Calculated properties

tetragonal As₂LaRu in #139; DFT-r2SCAN; electronic DOS at the Fermi energy: 0.33 per eV per atom
fluorite-type PtGa2 in Fm-3m; DFT-r2SCAN; electron-phonon coupling parameter λep: 0.69; share of the total EPC constant due to the three lowest-frequency phonon branches: 67 %; Tc: 2.2 K; anisotropic superconducting transition temperature: 2.3 K; McMillan superconducting critical temperature: 2.6 K; critical temperature Tc estimated with the Allen–Dynes equation: 2.7 K; vs expt.: superconducting temperature 1.8 K (CaF2 type)